Simulation summary

Compound  Symmetry  Method  Result
PdPt₂B  Imma  r²SCAN  quadrupole coupling size (B) 0.094 MHz; highest NQR line (B) 0.048 MHz
LaZr₂Ga₂  I4/mmm  r²SCAN  quadrupole coupling size (Zr) 19.9 MHz; highest NQR line (Zr) 5.97 MHz; field gradient Vzz (Ga) 0.03 ×10²¹ V/m²
ZrTaAl  Imma  r²SCAN  quadrupole coupling size (Ta) 1785 MHz; highest NQR line (Ta) 382 MHz; field gradient Vzz (Al) 3.32 ×10²¹ V/m²; field gradient's asymmetry (Al) 0.80; quadrupole coupling size (Al) 11.8 MHz; highest NQR line (Al) 3.22 MHz
MgNi2As2  C2/m  r²SCAN  quadrupole coupling size (Ni) 6.25 MHz; highest NQR line (Ni) 3.43 MHz; field gradient Vzz (As) 14.1 ×10²¹ V/m²; field gradient's asymmetry (As) 0.03; quadrupole coupling size (As) 106 MHz; highest NQR line (As) 53.1 MHz
Ta₄NbRu  Cmmm  r²SCAN  quadrupole coupling size (Ru) 53.2 MHz; highest NQR line (Ru) 15.4 MHz
Sr₂CrWO₆  I4/mmm  r²SCAN+U  quadrupole coupling size (Cr) 4.16 MHz; highest NQR line (Cr) 2.08 MHz; field gradient Vzz (W) 7.83 ×10²¹ V/m²; field gradient's asymmetry (W) 0.00
Ba₂CuScO₄  P4/mmm  r²SCAN  quadrupole coupling size (Cu) 54.4 MHz; highest NQR line (Cu) 27.2 MHz; field gradient Vzz (Sc) 6.03 ×10²¹ V/m²; field gradient's asymmetry (Sc) 0.00; quadrupole coupling size (Sc) 32.1 MHz; highest NQR line (Sc) 6.87 MHz
Pd₂CuAl₃  P4/mmm  r²SCAN  quadrupole coupling size (Cu) 8.53 MHz; highest NQR line (Cu) 4.26 MHz
LiSnSbCl₆  P312  r²SCAN+rVV10  quadrupole coupling size (Cl) 22.0 MHz; highest NQR line (Cl) 11.8 MHz
BaMg₄Zn₄  P4₂/nmc  r²SCAN  quadrupole coupling size (Mg) 2.21 MHz; highest NQR line (Mg) 0.608 MHz; field gradient Vzz (Zn) -4.46 ×10²¹ V/m²; field gradient's asymmetry (Zn) 0.02; quadrupole coupling size (Zn) 13.2 MHz; highest NQR line (Zn) 3.95 MHz
TaAlGe  Fdd2  r²SCAN  quadrupole coupling size (Al) 9.63 MHz; highest NQR line (Al) 2.86 MHz; field gradient Vzz (Ge) -9.16 ×10²¹ V/m²; field gradient's asymmetry (Ge) 0.20; quadrupole coupling size (Ge) 43.4 MHz; highest NQR line (Ge) 7.21 MHz
BaPd₄B  Pnma  r²SCAN  quadrupole coupling size (B) 0.629 MHz; highest NQR line (B) 0.328 MHz